Calculated properties

## Na2(NH3)2B12H12 in No. 164, negative charge carriers (e⁻)
HSE06+SOC results
Seebeck coefficient α for a doping density of 1e+18/cm³ at 300 K: -401 μV/K
Seebeck coefficient α for a doping density of 1e+19/cm³ at 300 K: -211 μV/K
Seebeck coefficient α for a doping density of 1e+20/cm³ at 300 K: -67 μV/K

## chalcopyrite ZnSnP2 in I-42d
DFT-HSE06 results
lowest q = 0 optical phonon frequency ν_opt (minus sign if imaginary): 86.53 cm⁻¹

## Sr3MgGa2 in No. 123
DFT-r2SCAN results
K_0: 28 GPa

## Ge6Si3C in No. 119, nitrogen-for-carbon substitution, 1 in 5
DFT (LDA) results
remark: doubtful: it includes the strain energy of another functional's geometry
substitution energy: -1.30 eV

## PrBi2O4Br in No. 123, at 600 K
DFT-r2SCAN results
3rd-order/2nd-order force ratio in percent for thermal displacements with classical statistics: 22
percentage contribution of four-phonon processes to the scattering of heat-carrying phonons: 20
off-diagonal contribution to lattice thermal conductivity in percent: 11

## Y4Bi2AsSe in P2/m
r2SCAN+rVV10 results
avg. Im ε_inter for λ from 800 to 2500 nm: 3.9

## AgMnIn4S8 in R3m
DFT-r2SCAN results
phonon contribution to the Helmholtz free energy (T = 50 K): 34 meV per atom
phonon contribution to the Helmholtz free energy (T = 100 K): 30 meV per atom
phonon contribution to the Helmholtz free energy (T = 200 K): 11 meV per atom
phonon contribution to the Helmholtz free energy (T = 298 K): -19 meV per atom
phonon contribution to the Helmholtz free energy (T = 600 K): -151 meV per atom
phonon contribution to the Helmholtz free energy (T = 1000 K): -385 meV per atom

## YRh3P in No. 107, neutral phosphorus self-interstitial, 25-atom cell
DFT-HSE06 results
near-Fermi-level density of states (DOS, window half-width ≈ 0.4 eV): 0.344 states/eV per atom

## BiGaTeO6 in P312, F on O's site, in the growth that favours it most
r2SCAN with HSE06 band edges results
formation energy (E_F = E_g/2): 0.87 eV

## ScHf2Co in No. 62
DFT-r2SCAN results
avg. Im ε_inter for λ from 800 to 2500 nm: 38

## SrZrxSn1−xO3 (x = 0.75)–PbHfO3 heterointerface grown on SrZr0.75Sn0.25O3(001)
a dielectric-dependent hybrid+SOC results
valence band step from the second layer to the first layer: -1.326 eV
calculated bandgap of the first layer: 6.239 eV
calculated bandgap of the second layer: 3.610 eV

## VMnPd6 in No. 123
DFT-PBEsol results
electronic mean free path λ at T = 300 K weighted by contribution to the current: 8.3 nm
magnitude of the current spin polarization: 0.0 %

## NaSr2TlCl6 in No. 146, barium-for-strontium substitution (site 2 of 2), 1 in 8
DFT-HSE06 results
calculated widest DOS gap near the Fermi level E_F: 5.417 eV
calculated energy gap between occupied and unoccupied states: 5.417 eV

## Ca2SF2 in No. 164
DFT-HSE06 results
calculated band gap: 4.76 eV

## Hf6N5 in C2/m
Meep, on r2SCAN results
dense L/S contrast of the mask: 99.9 %
mask-induced best-focus difference between two pitches: 8.9 nm

## Hf3Si in No. 86, interstitial oxygen
DFT-r2SCAN results
interstitial oxygen binding energy: 4.78 eV
relaxation volume of one O interstitial: 5.1 Å³
Δμ_tot of the cell upon incorporation of a single O atom: 0.00 μB